Computed values

Calculations on SrNbGe$_{3}$ in P6$_{3}$/mmc with r²SCAN yield a magnitude of the Nb quadrupole coupling constant of 48.8 MHz, a highest NQR transition frequency for Nb of 8.13 MHz, a zz component of the Ge electric-field-gradient tensor in its principal axis system of 3.91 ×10²¹ V/m², an asymmetry parameter η of the Ge EFG tensor of 0.45, a magnitude of the Ge quadrupole coupling constant of 18.5 MHz and a highest NQR transition frequency for Ge of 3.04 MHz.